Computed values

hexagonal divanadium nitride by phonons alone in PBEsol, at 300 K => mean free path of electrons at 300 K 4.3 nm
Al3CuY3Si2 [P-62m, hexagonal] by phonons alone in PBEsol, at 300 K => mean free path of electrons at 300 K 6.0 nm